{"compound": "K3U2TiS6", "space_group": "C2/m, no. 12", "method": "HSE06 hybrid DFT", "calculated VBM–CBM gap [eV]": 0.55}